Simulation summary

crystal & space group & method & result \\
\hline
Sc$_3$Zr$_3$FeSb$_2$ & P$\bar{6}$2m, no. 189 & DFT (r2SCAN) & mean-field estimate of the ordering temperature 688 K; θ$_{CW}$ 688 K \\
Cs$_2$NaMoCl$_6$ double perovskite & Fm$\bar{3}$m, no. 225 & r2SCAN+U+rVV10 & mean-field estimate of the ordering temperature 4.1 K; θ$_{CW}$ -12 K; width of the magnon spectrum 1.4 meV; maximum magnon velocity 1.1 km s⁻¹ \\
FeVSe$_2$ & P2$_1$/c, no. 14 & DFT (r2SCAN) & mean-field estimate of the ordering temperature 2110 K; θ$_{CW}$ -652 K \\
CsPbCrF$_6$ & Imma, no. 74 & r2SCAN+U & mean-field estimate of the ordering temperature 16 K; θ$_{CW}$ -16 K; width of the magnon spectrum 2.8 meV; maximum magnon velocity 1.6 km s⁻¹ \\
Mg$_{14}$NiVO$_{16}$ & P4/mmm, no. 123 & DFT (r2SCAN) & mean-field estimate of the ordering temperature 242 K; θ$_{CW}$ -207 K \\
SnMo(PO4)2 & C2/m & r2SCAN+U & mean-field estimate of the ordering temperature 27 K; θ$_{CW}$ -33 K \\
SrCaMnTe$_3$ & Cmcm, no. 63 & DFT (r2SCAN) & mean-field estimate of the ordering temperature 173 K; θ$_{CW}$ -220 K \\